First-principles data

formula  space group  functional  result
Ag2InGeSe4  Pmn21  r²SCAN+rVV10  band center ε_4s − EF of occupied Ge states -9.24 eV; occupation n_4p per Ge atom 2.1; occupation n_4p per Se atom 4.6; band center ε_4p − EF of occupied Se states -3.65 eV
La₆As₅Te  C2/m  r²SCAN+rVV10  band center ε_4p − EF of occupied As states -2.26 eV; occupation n_5s per Te atom 1.6; band center ε_5s − EF of occupied Te states -11.79 eV; occupation n_5p per Te atom 4.4; band center ε_5p − EF of occupied Te states -3.55 eV